Simulation summary

compound, space group, theory, remark, result
MgSbSe3, "R-3, no. 148", r2SCAN+D4, -, cell volume (hexagonal axes) 804.2 Å³; number of atoms in the cell 30
Cl6CsMoTl2, "P21/c, no. 14", r2SCAN+U+rVV10, -, cell volume 611.2 Å³; number of atoms in the cell 20
Al3GaN4, "Pm, no. 6", PET-MAD-S 1.6+D3(BJ) (machine-learned potential), -, volume of the unit cell (8 atoms) 84.44 Å³
LaTe2Tl, "R-3m, no. 166", r2SCAN+rVV10, -, "unit cell volume (hexagonal axes, Z = 3) 448.1 Å³; volume per atom 37.34 Å³"
BrCl3Mg2, "Cm, no. 8", MACE-MPA-0+D3(BJ) (machine-learned potential), -, unit cell volume 280.0 Å³; number of formula units Z 2
RhRu4Ti5, "P4/mmm, no. 123", r²SCAN, -, unit-cell volume (10 atoms) 144.6 Å³
Si3U, "Pm-3m, no. 221", vdW-DF3-opt2, -, volume of the unit cell 64.96 Å³; number of formula units Z 1
Co2O6OsSr, "P-31c, no. 163", r2SCAN+U, -, cell volume 271.6 Å³; number of atoms in the cell 20
vacancy-ordered double perovskite Br6Cs2Pd, -, PBEsol, -, unit-cell volume 1182 Å³; number of formula units Z 4
Co3CuTi2, "R-3m, no. 166", mBEEF, doubtful, "conventional cell volume (hexagonal axes, 18 atoms) 230.3 Å³; volume per atom 12.79 Å³"
La2O3, "R-3c, no. 167", r²SCAN, -, "unit cell volume (hexagonal axes, Z = 6) 527.0 Å³; volume per atom 17.57 Å³"
HfTa3CN3, Pm-3m, r2SCAN-L, -, volume of the conventional unit cell (8 atoms) 88.36 Å³
Sc2NO, C2/m, PBEsol, -, unit-cell volume 87.53 Å³; number of formula units Z 2
Al2GaN3, "Pmmn, no. 59", MACE-MPA-0 (machine-learned potential), -, unit cell volume (12 atoms) 105.5 Å³
Ag2S4SnZn, "Pmn21, no. 31", r2SCAN+D3(BJ)-ATM, -, unit cell volume (Z = 2) 362.6 Å³
Cd2SSe, "R3m, no. 160", Stillinger-Weber (force field), -, "volume of the conventional unit cell (hexagonal axes, 12 atoms) 314.8 Å³"